Calculated properties

formula; space group; system; method; result
orthorhombic Pd2Ni3GeSi3; Amm2; (0 1 0)-oriented surface, 10.7 Å film; PBEsol+DMFT; Sommerfeld constant 10.872 mJ/(mol K²)
NbW3; P4/mmm; -; PBEsol+DMFT; Sommerfeld constant 3.608 mJ/(mol K²)
tetragonal Ag3Zn12Ga; P4/mmm; -; r2SCAN meta-GGA; "energy above hull (E_hull) 60 meV per atom; cohesive energy 1.79 eV/atom; D(EF) 0.30 per eV per atom; bare Sommerfeld coefficient 11.5 mJ/(mol K²); D_calc 8.19 g/cm^3"
orthorhombic YMgScS4; Imma; -; r2SCAN meta-GGA; "CV at 50 K 29.4 J/(mol K); CV at 100 K 85.4 J/(mol K); CV at 200 K 140.7 J/(mol K); CV at 298 K 157.5 J/(mol K); CV at 600 K 170.1 J/(mol K); CV at 1000 K 172.9 J/(mol K)"
tetragonal MoRh8; I4/mmm; -; r2SCAN meta-GGA; "energy above hull (E_hull) 0.0 meV per atom; cohesive energy 5.60 eV/atom; D(EF) 0.99 per eV per atom; bare Sommerfeld coefficient 21.06 mJ/(mol K²); D_calc 12.23 g/cm^3"
rhombohedral Cs2NaOs3O12; R-3m; -; r2SCAN meta-GGA; "energy above hull (E_hull) 29 meV per atom; cohesive energy 4.73 eV/atom; D(EF) 0.10 per eV per atom; bare Sommerfeld coefficient 4.3 mJ/(mol K²); D_calc 6.03 g/cm^3; formation energy per atom including spin-orbit coupling -1.353 eV/atom"
tetragonal HfRh5Ge; P4/mmm; -; r2SCAN meta-GGA; "energy above hull (E_hull) 78 meV per atom; cohesive energy 5.92 eV/atom; D(EF) 0.72 per eV per atom; bare Sommerfeld coefficient 11.83 mJ/(mol K²); D_calc 11.91 g/cm^3; formation energy per atom including spin-orbit coupling -0.568 eV/atom"
monoclinic HfZr2NbN4; P2/m; -; r2SCAN meta-GGA; "energy above hull (E_hull) 79 meV per atom; cohesive energy 7.14 eV/atom; D(EF) 0.37 per eV per atom; bare Sommerfeld coefficient 6.96 mJ/(mol K²); D_calc 9.12 g/cm^3; formation energy per atom including spin-orbit coupling -1.727 eV/atom"